Computed values

Sc₂YAlO₆ (space group R3) | MACE-MPA-0 (machine-learned potential) | volume of the conventional unit cell (hexagonal axes): 354.4 Å³ | number of formula units Z: 3
Co₂AgCu₂ (space group R3̄m) | EAM (force field) | volume of the conventional unit cell (hexagonal axes, Z = 3): 193.9 Å³ | volume per atom: 12.92 Å³
InAlSb₂ (space group P3m1) | GGA-PBEsol | volume of the conventional unit cell: 127.4 Å³ | number of atoms in the cell: 4
TaMo₃ (space group Fm3̄m) | EAM (force field) | volume of the conventional unit cell: 257.5 Å³ | number of formula units Z: 4
InGaAsBi (space group P3m1) | PET-OMAD-S (machine-learned potential) | volume of the conventional unit cell: 119.4 Å³ | number of formula units Z: 1
Na₂Ca₂Br₃Cl₃ (space group R3) | r²SCAN | volume of the conventional unit cell (hexagonal axes): 865.8 Å³ | number of formula units Z: 3 | volume per atom: 28.86 Å³
Ba₂ZrTiN₄ (space group P4mm) | GGA-PBEsol | volume of the conventional unit cell: 133.4 Å³ | number of formula units Z: 1
RbFeMo₂O₈ (space group P3̄m1) | r²SCAN | volume of the conventional unit cell: 209.9 Å³ | number of formula units Z: 1
BaAg2Ge2 (space group I4/mmm) | PET-OMat-S (machine-learned potential) | volume of the conventional unit cell (10 atoms): 236.6 Å³
CrMnIrNi (space group Pmmm) | GGA-PBEsol (remark: not the ground state; doubtful) | volume of the conventional unit cell: 45.98 Å³ | number of atoms in the cell: 4 | volume per atom: 11.49 Å³
LaAg₃In₂ (space group Cmmm) | HSE | volume of the conventional unit cell (12 atoms): 274.9 Å³
Nb₅In₂ (space group I4/mmm) | r²SCAN | volume of the conventional unit cell: 272.2 Å³ | number of formula units Z: 2
Li₂PtIn (space group P6₃/mmc) | r²SCAN | volume of the conventional unit cell: 140.9 Å³ | number of atoms in the cell: 8
body-centered cubic Li | GGA-PBEsol | volume of the conventional unit cell (2 atoms): 40.21 Å³
LiAc2RhO6 (space group C2/m) | r²SCAN | volume of the conventional unit cell (Z = 2): 249.6 Å³ | volume per atom: 12.48 Å³
K₂CdSiSe₄ (space group I4̄2m) | GGA-PBEsol | volume of the conventional unit cell (Z = 2): 422.0 Å³ | volume per atom: 26.38 Å³